GGA-PBEsol gives LaScNb$_2$O$_8$ (space group I$\bar{4}$) a unit cell volume (24 atoms) of 293.7 Å³.
GGA-PBE gives Ca3Mn2Zn2As4 (space group C2/m) a unit cell volume of 480.0 Å³ and a number of formula units Z of 2.
GGA-PBEsol predicts that La$_2$Cu (space group P6$_3$/mmc) has a unit cell volume (6 atoms) of 177.8 Å³ and a volume per atom of 29.63 Å³.
GGA-PBE gives LiCl (space group P63mc) a unit cell volume (4 atoms) of 86.83 Å³.
optB88-vdW predicts that PtMoSe$_4$ (space group P$\bar{3}$m1) has a unit cell volume (Z = 1) of 134.0 Å³ and a volume per atom of 22.33 Å³.
HISS+SOC gives V$_3$Pb (space group Cmcm) a unit cell volume (Z = 4) of 250.5 Å³.
r²SCAN gives Fe2GeS4 (space group P-42m) a unit cell volume of 143.4 Å³, a number of atoms in the cell of 7 and a volume per atom of 20.48 Å³.
LDA gives InLiO2 (space group P63/mmc) a unit cell volume of 104.8 Å³ and a number of formula units Z of 2.
r²SCAN+rVV10 predicts that Y6Te5S (space group C2/m) has a unit cell volume of 665.8 Å³ and a number of formula units Z of 2.
r²SCAN predicts that LaCoO$_2$F (space group Pnma) has a unit cell volume (Z = 4) of 256.2 Å³ and a volume per atom of 12.81 Å³.
r²SCAN gives NaLiZnPbSe4 (space group Pc) a unit cell volume of 445.0 Å³ and a number of formula units Z of 2.
MACE-MPA-0 (machine-learned potential) gives Cs2AsOF5 (space group I4mm) a unit cell volume (Z = 2) of 398.8 Å³ and a volume per atom of 22.15 Å³.
GGA-PBE gives LiGe (space group Immm) a unit cell volume (8 atoms) of 164.0 Å³ and a volume per atom of 20.50 Å³.
r²SCAN+rVV10 gives anti-K2NiF4-type Ba$_4$As$_2$O a unit cell volume (14 atoms) of 454.6 Å³.
MACE-MPA-0+D3(BJ) (machine-learned potential) predicts that In3GaSe3S (space group P3m1) has a unit cell volume of 222.9 Å³, a number of formula units Z of 1 and a volume per atom of 27.86 Å³.
TM gives BaAuCdGe$_2$ (space group I$\bar{4}$m2) a unit cell volume of 228.0 Å³, a number of atoms in the cell of 10 and a volume per atom of 22.80 Å³.